| Compound | Symmetry | Case | Functional | Remark | Result | measured |
|---|---|---|---|---|---|---|
| CsK3ZnBi2 | P6_3/mmc | - | r2SCAN+rVV10 | - | Cs 5p orbital occupancy per atom 6.0; VBM-referenced center of mass of the occupied Cs 5p partial DOS -9.54 eV; K 3p orbital occupancy per atom 6.0; VBM-referenced center of mass of the occupied K 3p partial DOS -14.76 eV; Zn 3d orbital occupancy per atom 10; VBM-referenced center of mass of the occupied Zn 3d partial DOS -6.92 eV | - |
| LaTe2 | P4/nmm | n-type carriers | r2SCAN + spin-orbit coupling | The undoped crystal's own electrons and holes change the coefficient by 10 μV/K or more up to 10²¹ per cm³ at 300 K, up to 10²¹ at 600 K and up to 10²¹ at 900 K, and the second set's often at heavier doping and lower temperature too. Those values, of which some even have their sign reversed, hang on the overlap, and on giving electrons and holes the same relaxation time. r2SCAN can close a real gap | S (300 K, doping 1e+18 cm⁻³) 1 μV K⁻¹; S (300 K, doping 1e+19 cm⁻³) 1 μV K⁻¹; S (300 K, doping 1e+20 cm⁻³) 1 μV K⁻¹; S (300 K, doping 1e+21 cm⁻³) 3 μV K⁻¹ | - |
| BaSrCr2O8 | R-3 | - | r²SCAN | - | E_form -2.52 eV atom⁻¹ | - |
| Y4H11F | Cm | - | r2SCAN-L | doubtful: it includes the strain energy of another functional's geometry | E_form -0.99 eV atom⁻¹ | - |
| AgHgSe | C2/m | - | r2SCAN+rVV10 shifted to the HSE06 gap | - | n_∞ 3.26; electronic contribution to the dielectric constant 10.6; n at 589 nm 4.27; optical anisotropy Δn in the long-wavelength limit 1.048; optical birefringence at 589 nm 2.474; photon energy at which the direct absorption coefficient reaches 1 μm⁻¹ 1.70 eV | - |
| Li4H | R-3m | (01-12) surface | r²SCAN | - | WF 2.92 eV | - |
| CuSe6Br2 | P-1 | - | r2SCAN+rVV10 | - | CBM effective mass 4.20 m₀ | - |
| Cs2NaAsS4 | C2/m | - | r2SCAN+rVV10 | - | zz component of the Na electric-field-gradient tensor in its principal axis system -0.75 ×10²¹ V/m²; asymmetry parameter of the electric field gradient at Na 0.87; magnitude of C_Q(Na) 1.89 MHz; highest Na NQR frequency 1.06 MHz; zz component of the As electric-field-gradient tensor in its principal axis system -2.50 ×10²¹ V/m²; asymmetry parameter of the electric field gradient at As 0.28 | - |
| Sr2Au3Pb | R-3m | - | HISS | - | minimum optical phonon frequency ω_min at the Γ point (imaginary modes negative) 36.02 1/cm | - |
| CaMg2Ag3 | P4/mmm | - | r²SCAN | - | partial DOS of Ca 3d states at E_F per eV and Ca atom 0.57; partial DOS of Ag 4d states at E_F per eV and Ag atom 0.027 | - |
| Co2AgCu | I4/mmm | (100) surface plane, 7.1 Å thick layer | HISS | doubtful: the cells may be in different spin or electronic states, so their differences needn't come from the stated change | largest atomic spin magnetic moment 2.400 Bohr magnetons | - |
| V3RhC | C2/m | - | r²SCAN | - | average Bader volume of V 10.2 Å^3; average Bader volume of Rh 19.0 Å^3; average Bader volume of C 10.8 Å^3 | - |
| YRhPd4 | Cmmm | - | r²SCAN | - | D(E_F) 0.77 per eV per atom | - |
| Y2Ag3Au2 | Cmmm | - | r²SCAN | - | imaginary dielectric function ε_2 (interband only) at 0.5 eV 49; imaginary dielectric function ε_2 (interband only) at 0.75 eV 34; imaginary dielectric function ε_2 (interband only) at 1 eV 24; imaginary dielectric function ε_2 (interband only) at 1.25 eV 23; imaginary dielectric function ε_2 (interband only) at 1.5 eV 22; imaginary dielectric function ε_2 (interband only) at 2 eV 17 | - |
| CaTiSiO5 | C2/c | La replacing Ca | r2SCAN with HSE06 band edges | further charges may be stable | (0/+) donor level above the valence band 3.93 eV; (0/+) donor level below the conduction band 0.75 eV | - |
| Cs2BaP4O12 | I-4 | - | HSE | - | calculated smallest direct gap 7.45 eV; calculated electronic band gap E_g with SOC included 7.40 eV | - |
| Ba3SrCu2 | C2/m | - | r2SCAN+rVV10 | - | D(E_F) 0.82 per eV per atom | - |
| Nb2RuAg3 | P6_3/mmc | - | HSE | - | E_form 0.58 eV atom⁻¹ | - |
| Bi2Fe4O9 | Pbam | - | r2SCAN+U shifted to the HSE06 gap | - | photon energy at which the direct absorption coefficient reaches 1 μm⁻¹ 3.72 eV; calculated absorption onset energy minus bandgap 0.13 eV; photon energy at which the direct absorption coefficient reaches 10 μm⁻¹ 4.07 eV; optical absorption coefficient for vertical transitions at a wavelength of 589 nm 0.00 per μm; ideal solar conversion efficiency of a 0.5 micron thick PV cell without phonon-assisted absorption 0.5 % | - |
| WO3 | Pbcn | N on O's site, site 8d at 0.22 0.49 0.01 | HSE | - | (−/+) transition level above the valence band 1.66 eV; (−/+) transition level below the conduction band 1.22 eV | - |
| Br | Cmce | - | r2SCAN+rVV10 | - | bulk-to-shear modulus ratio 1.60; longitudinal sound velocity 2.51 km s⁻¹; transverse acoustic velocity 1.46 km s⁻¹; Debye velocity 1.62 km s⁻¹; Debye characteristic temperature 155 K; minimum lattice thermal conductivity 0.31 W/(m K) | Debye temperature = 111 K (solid, calorimetric) |
| Ba3Pt2O7 | Cc | (110) surface plane, terminated by 3 O (out of 4 O), with Pt beneath | r²SCAN | - | WF 4.15 eV | - |
| ScNiTiSi2 | C2/m | - | GGA-PBEsol | - | E_form -0.88 eV atom⁻¹ | - |
| C12H12O3S | P-1 | - | r2SCAN+rVV10 | - | energy above the convex hull 165 meV per atom; cohesive energy (E_coh) 4.97 eV atom⁻¹; ρ 1.46 g/cm³ | - |
| Cs6PbCl8 | R-3 | - | r2SCAN+rVV10 | - | density of states effective mass for electrons 4.9 m₀; effective density of states in the conduction band at 300 K 2.7e+20 per cm³; energy difference between the first and second conduction bands 0.05 eV; effective mass of holes 15 m₀; m_h* (DOS) 11 m₀; N_V (300 K) 8.6e+20 per cm³ | - |
| Ba2SnSe2S2 | P2_1/m | - | GGA-PBEsol | - | E_form -1.40 eV atom⁻¹ | - |
| Zr3TiFe2Al6 | R3m | - | PBEsol+DMFT | - | maximum dynamically screened moment of a d shell in the paramagnetic state 1.051 Bohr magnetons; instantaneous d-shell moment (maximum over sites) 2.008 Bohr magnetons; quasiparticle mass enhancement 1/Z 1.517 | - |
| C15H15FN2OS | Cc | - | r2SCAN+rVV10 | - | first-neighbor distance r(H–N) 1.01 Å; first-neighbor distance r(C–H) 1.08 Å; first-neighbor distance r(C–O) 1.25 Å; first-neighbor distance r(C–N) 1.34 Å; shortest C–C distance 1.36 Å; first-neighbor distance r(C–F) 1.36 Å | - |
| Sr2VO4Cl | Pbcm | at 300 kelvin | r²SCAN | - | phonon frequency below which 50% of the heat is carried 57 1/cm; phonon frequency below which 90% of the heat is carried 178 1/cm | - |
| CoNiPt4 | P4/mmm | - | r²SCAN | metallic, and in good metals electrons carry most of the heat | bulk-to-shear modulus ratio 2.48; longitudinal sound velocity 4.57 km s⁻¹; transverse acoustic velocity 2.34 km s⁻¹; Debye velocity 2.62 km s⁻¹; Debye characteristic temperature 324 K; minimum lattice thermal conductivity 0.89 W/(m K) | - |
| cubic InP (100)/tetragonal InGaP2 (001) [zincblende (100)] junction, fit 4 | - | - | r2SCAN+rVV10 | - | shortest cross-interface distance d_min 2.38 Å | - |
| La4Zn3 | R-3 | - | PET-OMAD-S (machine-learned potential) | - | E_form -0.33 eV atom⁻¹ | - |